Calculated properties

With r2SCAN + spin-orbit coupling, we obtain for electron transport in CsBr3 (space group Pnma) (remark: The electrons are so heavy that they may hop rather than move in bands, which the calculation assumes) a Seebeck coefficient at 900 K (doping 1e+18 per cm³) of -807 μV/K, a Seebeck coefficient at 900 K (doping 1e+19 per cm³) of -608 μV/K, a Seebeck coefficient at 900 K (doping 1e+20 per cm³) of -410 μV/K and a Seebeck coefficient at 900 K (doping 1e+21 per cm³) of -207 μV/K.